First-principles data

Within DFT-r2SCAN, PdSrSi (P2$_{1}$3, no. 198) is found to have a heat of formation of -0.8 eV/atom. A random alloy of As1.467Sb0.533Te3 (R-3m) was studied in r²SCAN+rVV10, where its mixing energy equals 5.1 meV atom⁻¹, its interaction parameter of mixing Ω$_{mix}$ equals 0.065 eV per shared site, its mass per unit volume equals 6.18 g cm⁻³ and its relative excess volume V^E/V$_{Vegard}$ equals 1.5 %. C15H15FN2O2 (P-1) was studied in r²SCAN+rVV10 shifted to the HSE06 gap, where its zero-frequency electronic refractive index equals 1.72, its clamped-ion dielectric permittivity ε(∞) equals 2.96, its n at 589 nm equals 1.76, its Δn (long-wavelength limit) equals 0.256, its birefringence (λ = 589 nm) equals 0.289 and its Abbe number (ν$_{d}$) equals 26. Within DFT-r2SCAN, ZnPt$_{2}$Ce (P6$_{3}$/mmc, no. 194) is found to have a Zn 3d PDOS per atom integrated over occupied states of 10 and a Zn 3d-band center vs. E$_{F}$ (occupied states) of -7.31 eV. AlCoZr$_{4}$ (P4/mcc, no. 124) was studied in DFT-r2SCAN, where its plasma frequency ω$_{p}$ equals 2.15 eV, its square root of the mean-square Fermi velocity equals 1.84 ×10⁵ m/s, its product of electrical resistivity ρ and carrier mean free path λ equals 22.0 ×10⁻¹⁶ Ω m², its minimum plasma frequency equals 2.03 eV, its max. plasma freq. equals 2.36 eV and its ρλ product along the best axis equals 18.9 ×10⁻¹⁶ Ω m². Within r²SCAN+rVV10, C$_{7}$H$_{6}$ClN$_{5}$Zn (Cc, no. 9) is found to have a hole eff. mass (17° from [101]) of 0.93 m0 and a hole eff. mass (7° from [10$\bar{1}$]) of 3.6 m0. Within r²SCAN+U, GeVF5 (C2/c) is found to have a valence-band effective DOS at room temperature of 3.7e+20 cm^-3, a separation of the two highest valence bands in the VBM spin channel of 0.03 eV and a ΔE to VB top of opposite spin of 1.14 eV. Within DFT-HSE06, VPa$_{4}$O$_{10}$ (R$\bar{3}$m, no. 166) is found to have a calculated band gap in one spin channel of 0.61 eV. Within DFT-r2SCAN, HgCu$_{2}$O$_{4}$ (I4$_{1}$/a, no. 88) (absolute temperature 300 K) is found to have a phonon frequency below which 50% of the heat is carried of 47 cm-1 and a phonon frequency below which 90% of the heat is carried of 217 cm-1. Experiment gives Tl2Mn(SO4)2·6H2O (P21/c) a refractive index of 1.5996 (at 589 nm, middle principal value) and a size of the birefringence of 0.0223 (monoclinic Tutton's salt, single crystal, at 589 nm). Tutton salt Tl$_{2}$Mn(SO$_{4}$)$_{2}$·6H$_{2}$O was studied in DFT-HSE06, where its clamped-ion dielectric permittivity ε(∞) equals 2.58, its refractive index n equals 1.61, its refractive index anisotropy (Δn) equals 0.019, its reflectance in the transparent region below the gap equals 0.054 and its electronic contribution to the polarizability equals 27.5 Å³ per formula unit. Within DFT-r2SCAN, CdHe2TiF6 (Fm-3m) is found to have a lowest zone-centre optic mode frequency (negative when imaginary) of 39.69 cm-1, a ⟨ε$_{∞}$⟩ of 2.285, an orientationally averaged refractive index in the long-wavelength limit of 1.512 and a birefringence n$_{∥}$ − n$_{⊥}$ relative to the optic axis of 0.000. Within DFT-r2SCAN, a (100)-oriented surface of Hf$_{5}$ScSi$_{4}$ (P4/m, no. 83) is found to have a specific surface energy of 1.9 J/m^2. Within DFT-HSE06, ZrGeO$_{4}$ (I4$_{1}$/a, no. 88) is found to have a strong-absorption onset (α = 10 μm⁻¹) of 6.124 eV, a reflectance (589 nm) of 11.67 %, a n at 589 nm of 2.038, a k at 589 nm of 0.000, a n at 193 nm of 2.561 and a k at 193 nm of 0.366. Al2Sn2O7 (C2/c) was studied in DFT-r2SCAN, where its depth of the hole polaron level equals 2.10 eV and its self-trapping energy E$_{ST}$ of a hole equals 0.829 eV. Within DFT-r2SCAN, Ir$_{2}$La$_{5}$Ge$_{5}$ (C2/m, no. 12) is found to have a nearest-neighbour Ir–Ge distance of 2.50 Å, a shortest Ge–Ge bond length of 2.73 Å, a nearest-neighbour La–Ir distance of 3.00 Å and a nearest-neighbour La–Ge distance of 3.07 Å. Within phonons at Γ and the response to a field (r²SCAN+rVV10), ScBi$_{3}$S$_{6}$ (P2$_{1}$/m, no. 11) (temperature: 900, bands: hse06, carriers: holes, doping: 19) is found to have an ε$_{s}$ (AMSET input) of 55.4 and a ħω_po of 27 meV. CrIn2SbO8 (Cmmm) was studied in M06-SX, where its magnetic moment per atom equals 0.1 Bohr magnetons per atom. Within DFT-r2SCAN, a (110)-oriented surface of GaMg (Cmcm, no. 63) (11.0 Å slab) is found to have a vacuum work function of 3.4 eV. Within DFT-r2SCAN, WCa$_{2}$O$_{5}$ (C2, no. 5) (absolute temperature 600 K) is found to have a 100 × F$_{cubic}$/F$_{harmonic}$ at classical thermal displacements of 21, a 100 × τ$_{4ph}$⁻¹/τ$_{total}$⁻¹ for heat-carrying modes of 15 and a percentage contribution of tunneling to thermal conductivity of 16. Within r²SCAN+rVV10 with HSE06 band edges, the cubic La$_{2}$O$_{3}$ (110)/cubic InP (110) heterojunction is found to have an E$_{v}$(film) - E$_{v}$(substrate) of -2.24 eV and an E$_{c}$(film) - E$_{c}$(substrate) of 1.28 eV. Within r²SCAN+rVV10, FeCs$_{3}$Se$_{3}$ (Cmce, no. 64) is found to have a nearest-neighbour Fe–Se distance of 2.38 Å and a nearest-neighbour Cs–Se distance of 3.50 Å. VInO$_{4}$ (Cmcm, no. 63) (temperature: 300) was studied in DFT-HSE06, where its κ$_{L}$,c (300 K, BTE, HSE06) equals 10.59 W/(m·K). monolayer Mo$_{0.75}$W$_{0.25}$S$_{2}$ stacked on monolayer PtSeTe was studied in r²SCAN+rVV10, where its interlayer binding energy equals 16.04 meV/Å², its interlayer spacing equals 3.61 Å and its interlayer dipole step equals 0.104 eV. MnMoLa$_{2}$Si$_{2}$C (Cm, no. 8) was studied in DFT-r2SCAN, where its electric field gradient V$_{zz}$ at Mo equals -4.12 ×10²¹ V/m², its EFG asymmetry (Mo) equals 0.84, its magnitude of e²qQ/h at the Mo site equals 2.19 MHz, its highest ν$_{NQR}$(Mo) equals 0.594 MHz, its electric field gradient V$_{zz}$ at Mn equals 2.57 ×10²¹ V/m² and its EFG asymmetry (Mn) equals 0.92.